DFT results

AgSc(SeO4)2 in R-3, no. 148
functional: r2SCAN
energy above the convex hull: 43 meV atom⁻¹
cohesive energy Ec: 4.18 eV/atom
ρ: 4.57 g cm⁻³

CeFeBr6 in P-31m
functional: r2SCAN+U+rVV10
energy above the convex hull: 43 meV atom⁻¹
ρ: 4.41 g cm⁻³

K2NdErTe4 in P2/m, no. 10
functional: r2SCAN+rVV10
remark: 4f levels left out
energy above the convex hull: 5 meV atom⁻¹
ρ: 5.25 g cm⁻³
spin-orbit-corrected formation energy per atom: -1.637 eV/atom

InSBr in P21/c, no. 14
functional: r2SCAN+rVV10
energy above the convex hull: 0.0 meV atom⁻¹
cohesive energy Ec: 3.28 eV/atom
ρ: 4.72 g cm⁻³

CaP7 in P21/c, no. 14
functional: r2SCAN
energy above the convex hull: 0.0 meV atom⁻¹
cohesive energy Ec: 3.62 eV/atom
ρ: 2.59 g cm⁻³

C10H12N8O4 in C2/c, no. 15
functional: r2SCAN+rVV10
energy above the convex hull: 148 meV atom⁻¹
cohesive energy Ec: 4.89 eV/atom
ρ: 1.60 g cm⁻³

ordered Mg0.5Cd0.5Te in Cm, no. 8
functional: r2SCAN+rVV10
energy above the convex hull: 2 meV atom⁻¹
cohesive energy Ec: 2.81 eV/atom
ρ: 4.79 g cm⁻³
spin-orbit-corrected formation energy per atom: -0.762 eV/atom

C11H15Cl6NO3 in P21, no. 4
functional: r2SCAN+rVV10
energy above the convex hull: 224 meV atom⁻¹
cohesive energy Ec: 4.29 eV/atom
ρ: 1.71 g cm⁻³

RbPrHP3O10 in P-1, no. 2
functional: r2SCAN
remark: 4f levels left out
energy above the convex hull: 0.0 meV atom⁻¹
ρ: 3.57 g cm⁻³

CdGa2Po4 in I-4
functional: r2SCAN+rVV10
energy above the convex hull: 0.0 meV atom⁻¹
cohesive energy Ec: 2.70 eV/atom
ρ: 7.45 g cm⁻³
spin-orbit-corrected formation energy per atom: -0.169 eV/atom

Sr2CdO2Br2 in C2/m, no. 12
functional: r2SCAN
energy above the convex hull: 0.0 meV atom⁻¹
cohesive energy Ec: 4.15 eV/atom
ρ: 4.89 g cm⁻³

TlOsF6 in R-3m, no. 166
functional: r2SCAN
energy above the convex hull: 30 meV atom⁻¹
cohesive energy Ec: 4.01 eV/atom
ρ: 6.25 g cm⁻³
spin-orbit-corrected formation energy per atom: -2.051 eV/atom

K2PuO2Cl4 in C2/m, no. 12
functional: r2SCAN+rVV10
energy above the convex hull: 0.0 meV atom⁻¹
cohesive energy Ec: 4.16 eV/atom
ρ: 3.80 g cm⁻³
spin-orbit-corrected formation energy per atom: -2.354 eV/atom

Co3OF5 in P-1
functional: r2SCAN+U
energy above the convex hull: 49 meV atom⁻¹
ρ: 4.71 g cm⁻³

Ag3Zn2F8 in C2/m, no. 12
functional: r2SCAN
energy above the convex hull: 93 meV atom⁻¹
cohesive energy Ec: 3.20 eV/atom
ρ: 5.36 g cm⁻³

ordered AgSn0.5Ge0.5S2 in Pmn21, no. 31
functional: r2SCAN
energy above the convex hull: 11 meV atom⁻¹
cohesive energy Ec: 3.42 eV/atom
ρ: 4.75 g cm⁻³
spin-orbit-corrected formation energy per atom: -0.332 eV/atom